Computed values

r²SCAN+rVV10 run on Ba6AgI5 [C2/m, no. 12] finished: Fermi-level density of states g(EF) in the presence of SOC = 0.52 per eV per atom
DFT (r2SCAN) run on Mg2Pd6Te [P-62m, no. 189] finished: Fermi-level density of states g(EF) in the presence of SOC = 0.28 per eV per atom
DFT (r2SCAN) run on Au11Bi3 [Immm] finished: Fermi-level density of states g(EF) in the presence of SOC = 0.28 per eV per atom
DFT (r2SCAN) run on Ti2Te [Pnnm, no. 58] finished: Fermi-level density of states g(EF) in the presence of SOC = 0.64 per eV per atom
DFT (r2SCAN) run on La2Ir4InSi3 [P-4m2] finished: Fermi-level density of states g(EF) in the presence of SOC = 0.49 per eV per atom
DFT (r2SCAN) run on AcURu2 [R-3m, no. 166] finished: Fermi-level density of states g(EF) in the presence of SOC = 0.88 per eV per atom
DFT (r2SCAN) run on Sc3Pd2PtIn3 [P-62m, no. 189] finished: Fermi-level density of states g(EF) in the presence of SOC = 0.83 per eV per atom
DFT (r2SCAN) run on NbRh2Ir [P4/mmm, no. 123] finished: Fermi-level density of states g(EF) in the presence of SOC = 0.42 per eV per atom, spin-orbit-corrected cohesive energy E_coh = 6.43 eV atom⁻¹
DFT (r2SCAN) run on Pd9Cu2Sb [P4/mmm] finished: Fermi-level density of states g(EF) in the presence of SOC = 0.77 per eV per atom
DFT (r2SCAN) run on Pd8GaBi2 [C2/m] finished: Fermi-level density of states g(EF) in the presence of SOC = 0.37 per eV per atom
DFT (r2SCAN) run on Hf2Pd3 [Cmcm, no. 63] finished: Fermi-level density of states g(EF) in the presence of SOC = 0.45 per eV per atom
DFT (r2SCAN) run on Sr2MgPt3Al4 [P-4m2] finished: Fermi-level density of states g(EF) in the presence of SOC = 0.56 per eV per atom
DFT (r2SCAN) run on CaPt5Sn2 [Immm] finished: Fermi-level density of states g(EF) in the presence of SOC = 0.40 per eV per atom
DFT (r2SCAN) run on WSb2S [C2/m] finished: Fermi-level density of states g(EF) in the presence of SOC = 0.16 per eV per atom
DFT (r2SCAN) run on Pd8BiAs2 [P-1, no. 2] finished: Fermi-level density of states g(EF) in the presence of SOC = 0.32 per eV per atom
r²SCAN+rVV10 run on La4IrAsTe2 [P2/m, no. 10] finished: Fermi-level density of states g(EF) in the presence of SOC = 0.61 per eV per atom
DFT (r2SCAN) run on Ca2ScIr7P3 [Cm, no. 8] finished: Fermi-level density of states g(EF) in the presence of SOC = 0.55 per eV per atom, spin-orbit-corrected cohesive energy E_coh = 5.71 eV atom⁻¹
DFT (r2SCAN) run on HfPdZn4 [P6/mmm, no. 191] finished: Fermi-level density of states g(EF) in the presence of SOC = 0.26 per eV per atom
DFT (r2SCAN) run on SrIr2Zn5 [Immm] finished: Fermi-level density of states g(EF) in the presence of SOC = 0.37 per eV per atom
DFT (r2SCAN) run on MgPt2 [I41/amd] finished: Fermi-level density of states g(EF) in the presence of SOC = 0.39 per eV per atom, spin-orbit-corrected cohesive energy E_coh = 4.69 eV atom⁻¹
r²SCAN+rVV10 run on La6BiSe5 [C2/m] finished: Fermi-level density of states g(EF) in the presence of SOC = 0.52 per eV per atom
DFT (r2SCAN) run on LaNi4Pt [Cmmm, no. 65] finished: Fermi-level density of states g(EF) in the presence of SOC = 0.68 per eV per atom, spin-orbit-corrected cohesive energy E_coh = 4.99 eV atom⁻¹
DFT (r2SCAN) run on LaHfRh [P4/nmm, no. 129] finished: Fermi-level density of states g(EF) in the presence of SOC = 0.99 per eV per atom, spin-orbit-corrected cohesive energy E_coh = 5.69 eV atom⁻¹
DFT (r2SCAN) run on Sr2MgPt2Al [Ibam, no. 72] finished: Fermi-level density of states g(EF) in the presence of SOC = 0.45 per eV per atom
DFT (r2SCAN) run on Ti4AuIn [Cmmm, no. 65] finished: Fermi-level density of states g(EF) in the presence of SOC = 0.62 per eV per atom
DFT (r2SCAN) run on Y2IrPd3Ge4 [P4mm, no. 99] finished: Fermi-level density of states g(EF) in the presence of SOC = 0.48 per eV per atom
DFT (r2SCAN) run on TiAl3-type TaNi3 finished: Fermi-level density of states g(EF) in the presence of SOC = 0.37 per eV per atom, spin-orbit-corrected cohesive energy E_coh = 5.65 eV atom⁻¹
DFT (r2SCAN) run on Mn2TaSe4 [P-1, no. 2] finished: Fermi-level density of states g(EF) in the presence of SOC = 0.06 per eV per atom
DFT (r2SCAN) run on Rh2AuBi2 [P4/mbm] finished: Fermi-level density of states g(EF) in the presence of SOC = 0.61 per eV per atom
r²SCAN+rVV10 run on Ni2MnTe6 [C2/m, no. 12] finished: Fermi-level density of states g(EF) in the presence of SOC = 0.48 per eV per atom
DFT (r2SCAN) run on TaAuZn2 [P4/mmm] finished: Fermi-level density of states g(EF) in the presence of SOC = 0.28 per eV per atom
DFT (r2SCAN) run on Re2P [Pnma, no. 62] finished: Fermi-level density of states g(EF) in the presence of SOC = 0.44 per eV per atom